{"compound": "ordered NaCl0.75Br0.25", "space_group": "Pm-3m, no. 221", "method": "HSE06+BSE", "binding energy of the lowest Q = 0 exciton [eV]": 0.923, "excitation energy of the lowest-lying bright excitonic state [eV]": 5.283, "RI at 589 nm (incl. excitons)": 1.734}
{"compound": "CaO2", "space_group": "Cmcm", "method": "HSE06+BSE", "binding energy of the lowest Q = 0 exciton [eV]": 2.717}